First-principles data

Calculations on TiAgAl in Cmcm, #63 with DFT (r2SCAN) yield an E_above_hull of 86 meV/atom, an E_coh per atom of 3.93 eV/atom, a DOS at E_F of 0.39 per eV per atom, a band value of the electronic specific heat coefficient of 2.76 mJ/(mol K²) and a ρ_calc of 6.19 g/cm3.
Calculations on Y4PdAu3 in Pmm2, #25 with DFT (r2SCAN) yield an E_above_hull of 0.0 meV/atom, an E_coh per atom of 4.81 eV/atom, a DOS at E_F of 0.64 per eV per atom, a band value of the electronic specific heat coefficient of 12.16 mJ/(mol K²), a ρ_calc of 9.31 g/cm3 and a SOC-corrected formation energy of -0.980 eV/atom.